{"formula": "ordered Cd0.5Zn0.5Se", "sg": "I-42d, No. 122", "xc": "r2SCAN meta-GGA", "unit cell volume [Å³]": 409.3, "number of atoms in the cell": 16, "volume per atom [Å³]": 25.58}
{"formula": "LiAgF2", "sg": "I-42d, No. 122", "xc": "DFT (PBE)", "unit cell volume (16 atoms) [Å³]": 223.0}